DFT (r2SCAN) run on ZrGe2 on In2AsP(001) finished: specific interfacial energy = -0.18 J m⁻²
DFT (r2SCAN) run on ScCo4Ga3 (P4/mmm) finished: maximum sphere-projected spin moment = 0.89 μB, total energy of the lowest non-AM ordering minus that of the lowest AM ordering = -52 meV per magnetic atom
TPSSh run on RbAu3S2 (C2/m) finished: computed band gap = 2.16 eV
r2SCAN+rVV10 run on rhombohedral Bi3InSe6 (R3m) finished: maximum phonon wavenumber = 193 cm^-1, maximum longitudinal phonon frequency at the Gamma point = 193 cm^-1, phonon band centre = 108 cm^-1, Debye temperature ΘD based on the mean phonon frequency ⟨ω⟩ = 207 K, largest frequency gap in the phonon band structure = 0 cm^-1, zero-point energy (ZPE) = 20.1 meV atom⁻¹
DFT (r2SCAN) run on hexagonal Y3RuIn3Sn2 (P-62m) finished: density of states at the Fermi energy including spin-orbit interaction = 0.24 per eV per atom
r2SCANh run on tetragonal Cs4KCuO2Te (P4/mmm) finished: computed band gap = 1.74 eV
r2SCAN+U run on monoclinic YMn2PaO8 (C2) finished: computed minimum vertical gap between the valence and conduction bands = 1.83 eV, computed band-gap energy (incl. SOC) = 1.70 eV
hybrid DFT (HSE06) run on hexagonal Ti6InBi (P-6m2) finished: lowest Γ-point phonon frequency excluding acoustic modes (imaginary reported as negative) = 81.00 cm^-1